DFT results

At the PET-OMat-S (machine-learned potential) level, a Ti-for-Hf substitution (Ti$_{\mathrm{Hf}}$) in HfIr$_{3}$ in Pm$\bar{3}$m (1 in every 8 substituted) shows a substitution energy of 0.43 eV. At the r2SCAN meta-GGA level, InAlPSb in P3m1 shows a hole effective mass (harmonic mean over directions) of 0.219 m_0. According to r2SCAN meta-GGA, Ni3AuN in Pm-3m has a maximum on-site magnetic moment of 0.26 μB, a spontaneous magnetization of 0.18 T, an absolute spin polarisation at the Fermi level of 43 % and a magnetic energy difference ΔE = E$_{other}$ − E$_{FM}$ (lowest-energy other order) of 6.2 meV per magnetic atom. According to r2SCAN meta-GGA, TiMoAs$_{2}$ in P2$_{1}$/m has an average volume per atom of 16.8 Å^3/atom. At the r2SCAN meta-GGA level, ordered Ti$_{0.75}$Zr$_{0.25}$N in P$\bar{6}$m2 shows a formation energy of -1.79 eV/atom. At the r2SCAN meta-GGA level, TlC$_{4}$N$_{3}$ in P$\bar{1}$ shows a ρ$_{calc}$ of 3.21 g cm⁻³, a formation energy ΔE$_{cp}$ relative to the most competing phases of 391 meV/atom and an atomization energy per atom of 5.48 eV/atom. According to PET-OMAD-S (machine-learned potential), Ga$_{2}$BAs$_{2}$Sb in I$\bar{4}$m2 (remark: without LO-TO splitting) has a top zone-centre optical mode of 557 1/cm. According to DFT-LDA, hexagonal Na3Sb in P63/mmc (+2% biaxial strain in the (0001) plane, other dimensions held) has a m$_{e}$* of 0.06 m_0. According to PET-OMat-S (machine-learned potential), a two-dimensional (2D) nanosheet of NbSnSeS$_{3}$ in Pm (1-layer-thick film) (remark: doubtful: it includes the strain energy of another functional's geometry) has a formation energy of -0.60 eV/atom. At the rVV10 level, AuCu2In in P3m1 shows a formation energy of 0.14 eV/atom. According to GGA-PBEsol, Ba$_{2}$HfO$_{4}$ in I4/mmm has a ρ$_{calc}$ of 7.532 g cm⁻³, a mean nearest-neighbor separation of 2.229 Å, an a-axis lattice constant of 4.136 Å, a unit-cell edge length c of 13.33 Å and a ⟨d$_{NN}$⟩ (Hf site, 6-fold coordination) of 2.076 Å. According to GLLB-SC, BaCdF$_{4}$ in P4/mmm has a calculated band gap of 7.61 eV. At the r2SCAN meta-GGA level, SrOsSi3 in I4mm shows a formation energy of -0.38 eV/atom. According to r2SCAN meta-GGA, NaLaTe$_{2}$ in P$\bar{3}$m1 has a formation energy of -1.63 eV/atom. According to GGA-PBE, the C54 TiSi$_{2}$ (010) surface (slab thickness = 8.3 Å) has a vacuum work function of 4.51 eV. Experiment gives TiSi2 (Fddd) a work function of 3.95 eV. According to PET-OMAD-S (machine-learned potential), Cd3SnTe4 in P4/mmm has a bulk modulus of 49 GPa. At the GGA-PBE level, CsMgSb in P4/nmm shows a ρ$_{calc}$ of 4.11 g cm⁻³, a formation energy ΔE$_{cp}$ relative to the most competing phases of -226 meV/atom and an atomization energy per atom of 2.23 eV/atom. According to DFT-LDA, YTi6Rh3 in Cmcm (compare: mixture) has a LDA equilibrium volume of 16.14 Å^3/atom and an E$_{f}$ (LDA) of -0.547 eV/atom. According to r2SCAN meta-GGA, SrSnF$_{4}$ in P4/nmm has an average volume per atom of 15.9 Å^3/atom. According to GGA-PBE, Li$_{3}$Cr$_{5}$Te$_{8}$ in P$\bar{3}$m1 has a ρ$_{calc}$ of 5.83 g cm⁻³, an atomization energy per atom of 3.20 eV/atom and a density of states at the Fermi energy of 0.29 per eV per atom. According to r2SCAN meta-GGA, SrCu$_{2}$O$_{4}$ in Cmmm has an average volume per atom of 13.9 Å^3/atom. According to GGA-PBEsol, NaCl-type SnAs has a density of electronic states g(E) within roughly 0.2 eV on either side of the Fermi level of 0.319 states/eV per atom, an average Fermi velocity of 14.83 10⁵ m/s, a free-carrier plasma energy averaged over all directions of 8.916 eV and a ρ × λ (directional average) of 9.248 10⁻¹⁶ Ω m². At the r2SCAN+rVV10 level, Cs$_{2}$Po in P4$_{2}$/mnm shows a ρ$_{calc}$ of 3.52 g cm⁻³, a formation energy ΔE$_{cp}$ relative to the most competing phases of 169 meV/atom and an atomization energy per atom of 2.30 eV/atom. At the GGA-PBEsol level, Ga in Cmce ([100] axis strained uniaxially by -0.5%) (remark: doubtful: the k-mesh, or the interpolation on it, may be too coarse) shows a ρ(300 K) of 12.6 μΩ cm. When unstrained Ga (Cmce) is measured, the resistivity is 13.6 μΩ cm (298 K). At the r2SCAN+rVV10 level, LiCe2N3 in Immm shows a ρ$_{calc}$ of 6.10 g cm⁻³, a formation energy ΔE$_{cp}$ relative to the most competing phases of 23 meV/atom and an atomization energy per atom of 5.53 eV/atom. At the r2SCAN meta-GGA level, LiCa$_{2}$NpO$_{6}$ in P2$_{1}$/c shows a ρ$_{calc}$ of 5.44 g cm⁻³, a formation energy ΔE$_{cp}$ relative to the most competing phases of 48 meV/atom and an atomization energy per atom of 5.65 eV/atom. At the GGA-PBE level, LuB$_{3}$O$_{6}$ in P2$_{1}$ shows a ρ$_{calc}$ of 5.81 g cm⁻³ and an atomization energy per atom of 6.81 eV/atom. According to r2SCAN+rVV10, against HSE06's band edges, interstitial H (H$_{\mathrm{i}}$) in NaMgSb in P4/nmm has a donor ionization energy of 0.94 eV, an acceptor level of interstitial hydrogen above the valence-band maximum of 0.65 eV and a deepest defect level measured from the nearest band edge of 0.65 eV. At the HSE06+D3 level, Na2CuV2F14 in C2 shows a calculated smallest direct gap of 3.25 eV and a ρ$_{calc}$ of 3.14 g cm⁻³. According to r2SCAN+D4, the CdHgSTe (11$\bar{2}$0) surface in P3m1 (slab thickness = 4.5 Å) has a surface ionisation energy of 5.84 eV. At the r2SCAN+rVV10 level, NaPt$_{3}$TlPb in P6$_{3}$/mmc shows a calculated band gap of 0.00 eV. At the r2SCAN meta-GGA level, Cu3TaS4 in I-42m shows a m$_{e}$* of 0.50 m_0.